We ran r2SCAN+U on NaTlFe₂O₆ in #146 and found that its cell volume (hexagonal axes, Z = 3) is 320.1 Å³.
When LuCu4In in F-43m is calculated with OFR2, the cell volume (Z = 4) is 353.4 Å³.
When LuGaO₃ in #194 is calculated with SevenNet-l3i5 (machine-learned potential), the cell volume is 121.3 Å³, the number of formula units Z is 2 and the volume per atom is 12.13 Å³.
We ran GGA-PBEsol on SrCu₂As₂ in #164 and found that its cell volume is 100.4 Å³ and its number of atoms in the cell is 5.